First-principles data

Q: What does r2SCAN meta-GGA give for Zr$_{6}$AuBi (I4/mmm)?
A: The total spin moment is 0.00 μB/formula unit.

Q: What does r2SCAN+U give for Mg$_{2}$HfTiO$_{6}$ (R-3)?
A: The total spin moment is 0.00 μB/formula unit.

Q: What does GAM give for Ti$_{5}$Al$_{3}$ (I4/mcm) (remark: other calculations of this phase find no net moment)?
A: The total spin moment is 1.78 μB/formula unit.

Q: What does GGA-PBE give for YPtSi$_{2}$ (Immm)?
A: The total spin moment is 0.00 μB/formula unit.

Q: What does HSE06 hybrid DFT give for NaCu$_{3}$O$_{2}$ (Ibam)?
A: The total spin moment is 0.00 μB/formula unit.

Q: What does r2SCAN+U give for CuMn2Ti3(PO4)6 (P1)?
A: The total spin moment is 9.0 μB/formula unit.

Q: What does r2SCAN meta-GGA give for Ru$_{2}$Cu$_{2}$Co (Immm) (remark: another spin order may be lower)?
A: The total spin moment is 4.82 μB/formula unit.

Task: estimate the DFT-LDA result for Sc$_{2}$Ti$_{2}$N$_{3}$ (R-3m).
Answer: total spin moment 0.00 μB/formula unit

Task: estimate the r2SCAN+rVV10 result for zinc-blende FeC.
Answer: total spin moment 0.00 μB/formula unit

Q: What does rMS-RPBEl give for ScMnNi$_{4}$ (F-43m)?
A: The total spin moment is 5.47 μB/formula unit.

Q: What does r2SCAN+rVV10 give for PtIrNi (P3m1) (remark: another spin order may be lower)?
A: The total spin moment is 1.74 μB/formula unit.

Task: estimate the optB88-vdW result for Ti$_{2}$Cl$_{3}$I$_{3}$ (Pm).
Answer: total spin moment 0.00 μB/formula unit

Task: estimate the r2SCAN+rVV10 result for K$_{2}$MoF$_{5}$ (Pnma).
Answer: total spin moment 0.00 μB/formula unit

Q: What does r2SCANh give for rock-salt GaN (Fm-3m)?
A: The total spin moment is 0.00 μB/formula unit.

Task: estimate the r2SCAN meta-GGA result for Ti3Ni3BeSi2 (P-62m).
Answer: total spin moment 0.00 μB/formula unit

Task: estimate the GGA-PBE result for VWO$_{4}$ (Cmmm) (remark: not the ground state).
Answer: total spin moment 2.01 μB/formula unit